Simulation summary

[DFT-r2SCAN] NbMnAu2 (P4/mmm): volume = 16.8 Å³/atom
[DFT-r2SCAN] SmPS4 (I41/acd): highest phonon frequency = 596 cm-1, mean phonon frequency = 250 cm-1, Debye temperature of the mean phonon frequency = 481 K, widest phonon gap = 125 cm-1, zero point energy = 46.6 meV/atom, isochoric specific heat at 298 K = 0.415 J/(g K)
[DFT-HSE06] calcium vanadium oxide Ca2VO4 (#55): largest spin moment on one atom = 0.852 μB
[DFT-r2SCAN] Na2UTeO7 (#40): shear modulus = 48.7 GPa, Young's modulus = 123 GPa, Poisson ratio = 0.26, density = 5.89 g/cm³, hydrostatic bulk modulus = 80.9 GPa, universal anisotropy index = 0.52